First-principles data

We ran HSE06+D3 on C6FI2N3O6 (space group C2) (+1% uniaxial deformation along [001]) and found that its maximum first-shell bond length around fluorine is 1.315 Å and its average lateral strain is -0.481 %.